Simulation summary

Crystal	Space group	System	Theory	Remark	Result
MgF2(110)/ZrSiO4(100)	-	-	r2SCAN+rVV10	-	work of separation 0.715 J/m2; shortest interfacial contact distance 2.12 Å; interface dipole potential step ΔV 0.782 eV
tetragonal YbCu4Ga8	I4/mmm	-	r2SCAN	-	intraband plasma frequency 5.25 eV; root-mean-square Fermi velocity 7.72 ×10⁵ m/s; interconnect figure of merit ρλ 14.7 ×10⁻¹⁶ Ω m²; plasma frequency along the direction where it is lowest 5.19 eV; maximum plasma energy ħω_p 5.38 eV; resistivity–mean free path product along the best axis 13.8 ×10⁻¹⁶ Ω m²
orthorhombic ordered SrMg0.5Zn2.5	Cmcm	-	r2SCAN	-	worst-axis resistivity scaling figure of merit ρ0 × λ 26.3 ×10⁻¹⁶ Ω m²
tetragonal CrGe2	I4/mmm	-	r2SCAN	-	bulk modulus 61 GPa
hexagonal VB2	P63/mmc	-	r2SCAN	-	lowest Γ-point phonon frequency excluding acoustic modes (imaginary reported as negative) 153.8 1/cm
tetragonal CaZn2Al6	P4/mmm	-	r2SCAN	-	ħω_p (intraband, unscreened) 7.02 eV; minimum Drude plasma frequency over polarization directions 4.40 eV; energy of the lowest plasmon mode 14.20 eV; negative of the ratio of the real to the imaginary part of the permittivity at 633 nm 0.66; solar absorptance of an opaque sample 23 %; visible light transmittance of a 10 nm film 10 %
TaPd5Pt2	Pbam	-	r2SCAN	-	formation energy per atom -0.4 eV/atom
orthorhombic Ba2Al3Ge	Pmm2	-	r2SCAN	-	L* 69; a* coordinate in CIELAB color space 4; CIELAB b* (+ yellow, − blue) -6; metric chroma C*ab 7
InGaO3 II	-	-	an estimate of the branch point (r2SCAN)	-	branch-point energy relative to the valence band maximum 2.89 eV
hexagonal Mg2Ga	P63/mmc	substitutional Ca impurity at the Mg site, 1 in 36	MS0	-	average DOS within approximately ±0.4 eV of the Fermi level 0.377 states/eV per atom
tetragonal InAu7Ge2	I4/mmm	-	r2SCAN	-	elastic modulus C33 127.2 GPa; elastic modulus C44 17.86 GPa; Poisson's ratio νH in the Hill approximation 0.452; polycrystalline longitudinal sound velocity 2.954 km/s; transverse acoustic velocity vT in polycrystalline form 0.876 km/s; ΘD (elastic) 111.4 K
Y3Pt2AgIn3	P-62m	(10-10) surface, 20.0 Å film	LDA	doubtful	average DOS within approximately ±0.2 eV of the Fermi level 0.596 states/eV per atom
zinc-blende GaAs	-	complex of a substitutional Zn impurity at the Ga site and a substitutional O impurity at the As site	HSE06	shallow levels aren't counted	only thermodynamically stable charge state 0 e
beta-Ga2O3	C2/m	complex of a substitutional S impurity at the O site and a substitutional Hf impurity at the Ga site	r2SCAN	-	(3+/+) defect level above the top of the valence band 0.38 eV
(110) monoclinic Li8Pb3 surface	C2/m	12.1 Å film	HSE06	-	vacuum work function 3.4 eV
amorphous Si0.8Sc0.2O1.9 on 4H-SiC	-	-	r2SCAN with hybrid band edges	a learned potential made the glass	valence band discontinuity (barrier for holes) 3.03 eV